formula & space group & theory & remark & magnetic moment [μB per formula unit] \\
\hline
AgCuCr2O4 & C2/m & WC+U & another spin order may be lower & 6.0 \\
monoclinic LiCaC2N & #8 & r2SCAN+rVV10 & - & 0.00 \\
triclinic BiSb3O4F12 & #1 & HSE06+D3 & - & 0.00 \\
Al2S3 & I41/amd & r²SCAN & - & 0.00 \\
monoclinic Sr2Bi2ZnTi3O12 & #7 & r²SCAN & - & 0.00 \\
orthorhombic LiSr2Fe3O6 & #69 & r²SCAN & - & 0.00 \\
orthorhombic GeCu2O4 & #70 & HSE & - & 0.00 \\
tetragonal BiMg4Se2I & #82 & r²SCAN & - & 0.00 \\